First-principles data

- Ni3Y2LuSb3 (P3m1): DFT (PBE) cell volume (Z = 1) 190.3 Å³
- BiTl2Ag3O6 (C2/m): vdW-DF-cx cell volume V 415.9 Å³, number of atoms in the cell 24, volume per atom 17.33 Å³
- Mg3CdSe4 (R-3m): hybrid DFT (HSE06) unit cell volume (hexagonal axes) 506.3 Å³, number of atoms in the cell 24
- monoclinic benzene (C6H6): PET-OMAD-S+D3(BJ) (machine-learned potential) conventional cell volume (Z = 2) 210.7 Å³, volume per atom 8.781 Å³
- Hg3BeTeS3 (R3m): PET-MAD-S 1.6 (machine-learned potential) unit cell volume (hexagonal axes, 24 atoms) 596.1 Å³
- ZnMgGe2Te6 (Pm): DFT (PBEsol) cell volume 561.7 Å³, number of formula units Z 2, volume per atom 28.08 Å³
- Ni2SiO4 (P63mc): r2SCAN+U conventional cell volume 271.6 Å³, number of formula units Z 4, volume per atom 9.700 Å³
- Mg3SeTe2 (Imm2): DFT (LDA) cell volume V 356.4 Å³, number of atoms in the cell 12, volume per atom 29.70 Å³
- ZnAl (P-6m2): DFT (PBE) volume of the conventional unit cell 32.38 Å³, number of formula units Z 1
- TaTiP (Pmmn): DFT (PBEsol) volume of the unit cell (Z = 2) 92.14 Å³
- SnPd2Li (Fm-3m): DFT (r2SCAN) unit cell volume 249.4 Å³, number of atoms in the cell 16, volume per atom 15.58 Å³
- Bi2MgTe4 (R-3m): DFT (LDA) cell volume V (hexagonal axes) 651.6 Å³, number of formula units Z 3
- BiYLa (P4/nmm): r2SCAN+SOC unit cell volume (6 atoms) 196.2 Å³, volume per atom 32.70 Å³
- InScN2 (I-42d): PET-OMat-S (machine-learned potential) conventional cell volume 245.9 Å³, number of formula units Z 4, volume per atom 15.37 Å³
- Ag3Ru2As5 (Cmc2_1): r2SCAN+rVV10 unit-cell volume 703.6 Å³, number of formula units Z 4
- TaLiOF4 (P1): DFT (r2SCAN) volume of the conventional unit cell (Z = 2) 185.2 Å³, volume per atom 13.23 Å³